Calculated properties

* As1 O8 V1 Y2 [I-4m2, No. 119], (100) slab, 3.5 Å film: SevenNet-0+D3(BJ) (machine-learned potential) surface energy 0.8 J/m2